Computed values

Crystal, Symmetry, Case, Theory, ΔE relative to the Cmmm configuration [meV atom⁻¹]
CaSnBi2O8, Imm2, -, DFT (PBEsol), 39.79
Ba1 Ca3 S4, Cmmm, "ordered, space group P2/m", hybrid DFT (HSE06), 0.031